First-principles data

orthorhombic Sr2Pd3Si5 (Ibam) by r2SCAN -> total magnetic moment 0.00 μB per formula unit
monoclinic NaRuWO6 (P21) by r²SCAN+U -> magnetic moment 0.00 μB per formula unit